First-principles data

PtIn6Ga2O8 [Fm-3m], (111) surface, ending in 3 O over In3Ga, from the bulk band edges | HSE06 hybrid DFT | valence band maximum below the vacuum level 5.72 eV
YScGa [P-62m] | r2SCAN meta-GGA | magnetic moment per atom 0.39 μB per atom
Re on O-terminated diamond(111) | r2SCAN with HSE06 band edges (remark: this method failed its lab check) | Schottky barrier Φn 3.22 eV | Schottky barrier Φp 2.07 eV
ScHf2Ni3 [P4/mmm] | r2SCAN meta-GGA | mean ε2 over 800–2500 nm (interband only, no Drude term) 28
VCu5 [Cmmm] | r2SCAN meta-GGA (remark: not the ground state) | ΔHf 0.11 eV per atom
La2Sc4Sn3O2 [I4/mmm] | r2SCAN meta-GGA | ħω_p (intraband, unscreened) 1.78 eV | minimum Drude plasma frequency over polarization directions 1.12 eV | lowest plasmon energy 13.74 eV | αs (opaque sample) 57 % | daylight transmittance of a 10 nm film 34 % | hyperbolic bandwidth 0.00 eV
film of InP(110) on cubic CdSe(110), fit 2 | r2SCAN+rVV10 | work of separation W_sep 0.58 J/m2 | minimum atom–atom separation across the interface 2.33 Å | interface dipole -0.05 eV
Pd2ZnSi2 [C2/m] | r2SCAN meta-GGA | imaginary dielectric function ε2 (interband only) at 3 eV 14 | imaginary dielectric function ε2 (interband only) at 5 eV 7.2